Compound & Symmetry & Case & Functional & Remark & Result & lab value \\
\hline
Mo(110) on ZrO2(100) (polar orthorhombic hafnia structure) & - & - & r²SCAN+rVV10 & this method failed a lab check: a work of adhesion's change between two substrates & work of interfacial separation per unit area 2.21 J m-2; Wad (capped at 2γ_metal) 2.21 J m-2; wetting angle 110 ° & - \\
La₂SrSe₃ & P3̄m1 & - & r²SCAN+rVV10 & - & C11 107 GPa; C12 34.5 GPa; C13 48.5 GPa; C33 94.1 GPa; C44 53.4 GPa; C14 22.9 GPa & - \\
MnNiSn & Cmcm & - & r2SCAN & - & density of states within about 0.4 eV of the Fermi energy 0.535 states/eV per atom; spin polarization near the Fermi level -44.45 %; max. atomic spin moment ms 3.896 Bohr magnetons & - \\
Ag3NbSe2Te2 & Fmm2 & - & HSE06 & - & calculated E_gap 1.03 eV & - \\
PdCaP & P6̄m2 & - & r2SCAN & - & unscreened free-carrier plasma energy ħω_p 5.12 eV; minimum principal-axis bare plasma energy ħω_p,min 0.69 eV; lowest plasmon frequency 3.66 eV; extent of the optically clear region above the plasmon energy 0.00 eV; percentage of solar radiation absorbed by an opaque slab 47 % & - \\
C17H21N & P-1 & - & r²SCAN with spin–orbit coupling & - & SOC-induced valence-band spin splitting 0.00 meV; valence-band spin-splitting strength αv 0.00 eV Å; magnitude of the conduction-band spin splitting 0.00 meV; CB spin-splitting coefficient α 0.00 eV Å & - \\
Au₂ScYMg & I4̄m2 & - & PBEsol & - & calculated E_gap 0.00 eV & - \\
CaMg5Ga2 & Immm & - & r2SCAN & - & electron-phonon resistivity at 300 K 15.0 μΩ·cm & - \\
CaSnB2S6 & R-3 & - & r2SCAN & - & one-dimensional rms displacement of Ca atoms at 298 K 0.115 angstrom; one-dimensional rms displacement of Sn atoms at 298 K 0.096 angstrom; one-dimensional rms displacement of B atoms at 298 K 0.101 angstrom; one-dimensional rms displacement of S atoms at 298 K 0.122 angstrom & - \\
BaTeO₃ & P2₁/c & - & r²SCAN+rVV10 shifted to the HSE06 gap & - & direct-transition absorption onset at α = 1 × 10⁴ cm⁻¹ 5.12 eV; calculated E_onset − Eg 0.04 eV; direct-transition absorption onset at α = 10 × 10⁴ cm⁻¹ 5.18 eV; direct-transition absorption coefficient α(589 nm) 0.00 per μm; theoretical maximum power conversion efficiency of a 0.5 μm thick solar cell from direct absorption 0.0 % & - \\
ZrNaRb₂Cl₆ & Fm3̄m & - & r²SCAN+rVV10 shifted to the HSE06 gap & - & direct-transition absorption coefficient α(589 nm) 0.00 per μm; theoretical maximum power conversion efficiency of a 0.5 μm thick solar cell from direct absorption 7.8 % & - \\
In₂Au & Fm3̄m & - & RPBE & - & vL 2.73 km s⁻¹; transverse sound speed cT 1.35 km s⁻¹; Debye temp. 153 K & Debye temperature 187 K (CaF2 type, calorimetric, from 1.4-4.2 K heat capacity, low-temperature calorimetry) \\
anti-PbCl2-type Rb₂S & - & - & r²SCAN+rVV10 & - & Pugh ratio (K/G) 2.39; longitudinal sound velocity 2.98 km s⁻¹; shear-wave speed cs 1.55 km s⁻¹; vm 1.73 km s⁻¹; Debye temp. 159 K; minimum lattice thermal conductivity 0.32 W m⁻¹ K⁻¹ & - \\
La2SnGe & P21/m & - & r2SCAN & - & Vzz(Sn) -17.9 ×10²¹ V/m²; Sn quadrupolar asymmetry parameter ηQ 0.55; Vzz(Ge) -9.31 ×10²¹ V/m²; Ge quadrupolar asymmetry parameter ηQ 0.09; Ge quadrupolar coupling magnitude 44.1 MHz; maximum germanium nuclear quadrupole resonance (NQR) frequency 7.35 MHz & - \\
PrSF & P4/nmm & mobile electrons & r²SCAN with spin–orbit coupling & - & maximum power factor per unit relaxation time (PF/τ) at 300 K 3.1 ×10¹⁰ W/(m K² s); maximum power factor per unit relaxation time (PF/τ) at 600 K 8.7 ×10¹⁰ W/(m K² s); maximum power factor per unit relaxation time (PF/τ) at 900 K 16 ×10¹⁰ W/(m K² s) & - \\
YNaS₂ & R3̄m & - & r2SCAN & - & hole eff. mass (ab plane) 0.92 m_e; hole effective mass along [001] 2.1 m_e & - \\
Co₅La & Imma & - & r2SCAN & - & E_form 0.04 eV/atom & - \\
Sb₃AlN₂As₂ & P3m1 & - & HSE06 & - & calculated E_gap 0.46 eV & - \\
Al₅InAs₅Sb & Cm & - & DD-r²SCANH & - & calculated E_gap 1.77 eV & - \\
BiMgCa₂N & P4/mmm & - & r²SCAN with spin–orbit coupling & The undoped crystal's own electrons and holes change the coefficient by 10 μV/K or more up to 10²⁰ per cm³ at 300 K, up to 10²⁰ at 600 K and up to 10²⁰ at 900 K, and the second set's often at heavier doping and lower temperature too. Those values hang on the overlap, and on giving electrons and holes the same relaxation time. r2SCAN can close a real gap. HSE06 gives these bands no gap & a-axis electrical conductivity per relaxation time σ/τ of the undoped material at 300 K 5.3 ×10¹⁸ per Ω m s; a-axis electrical conductivity per relaxation time σ/τ of the undoped material at 600 K 6.6 ×10¹⁸ per Ω m s; a-axis electrical conductivity per relaxation time σ/τ of the undoped material at 900 K 8.3 ×10¹⁸ per Ω m s; intrinsic electrical conductivity in the c direction divided by the relaxation time at 300 K 7.8 ×10¹⁸ per Ω m s; intrinsic electrical conductivity in the c direction divided by the relaxation time at 600 K 11 ×10¹⁸ per Ω m s; intrinsic electrical conductivity in the c direction divided by the relaxation time at 900 K 14 ×10¹⁸ per Ω m s & - \\
NiPtS2Br2 & P-3m1 & - & r²SCAN+rVV10 & - & thermal-conductivity-weighted median phonon mean free path at 300 K from r2SCAN BTE calculations 117.3 nm; fractional four-phonon contribution to the inverse lifetime of heat-carrying phonons at 300 K from Boltzmann transport theory at the r2SCAN level 6.9 % & - \\
ScZrNi & Fmmm & - & r2SCAN & - & total magnetic moment per atom 0.00 μB/atom & - \\
I4/mmm TiAl3(001) on Fm-3m NiO(100) & - & - & r²SCAN+rVV10 & - & d_min (film–substrate) 1.89 angstrom & - \\
Ga2GeSb2Te7 & P-3m1 & on the lattice of Sc2GeSb2Te7 & LDA & doubtful & density of states within about 0.4 eV of the Fermi energy 0.351 states/eV per atom & - \\
Nb₂Ba₄O₉ & P321 & temperature: 600 & Boltzmann equation in r²SCAN & - & average relative linewidth ⟨Γ/ω⟩ at 600 K from the r2SCAN phonon Boltzmann equation 10.73 % & - \\
Cd3HfSe2Br6 & P21/c & - & HSE06 & - & calculated minimum vertical band gap 3.324 eV & - \\
NiFeZr₂Sb₂ & I4̄2d & - & r2SCAN & - & Pugh ratio (K/G) 1.74; longitudinal sound velocity 5.60 km s⁻¹; shear-wave speed cs 3.20 km s⁻¹; vm 3.55 km s⁻¹; Debye temp. 398 K; minimum lattice thermal conductivity 0.94 W m⁻¹ K⁻¹ & - \\
Pt₃ZnO₆(021) slab & Cmmm & 2 O termination above O, from the bulk band edges & r2SCAN & - & surface ionization potential 5.65 eV & - \\
Ga₂TeS & P3m1 & P3m1 order with 17% unlike pairs & r2SCAN & doubtful: it includes the strain energy of another functional's geometry & E_form -0.54 eV/atom & - \\
Zn₃TeSe₂ & Cc & mobile electrons & HSE06 with spin–orbit coupling & - & Seebeck coefficient α for a doping density of 1e+18/cm³ at 600 K -325 μV/K; Seebeck coefficient α for a doping density of 1e+19/cm³ at 600 K -146 μV/K; Seebeck coefficient α for a doping density of 1e+20/cm³ at 600 K -44 μV/K & - \\
Pt₄AgNi₂ & Imm2 & - & PET-OMat-S (machine-learned potential) & - & bulk modulus K 186 GPa & - \\
BeCdS₂(001) slab & I4̄2d & Be (out of CdBe) termination above 2 S, from the bulk band edges & r2SCAN & - & surface electron affinity (EA) 3.33 eV & - \\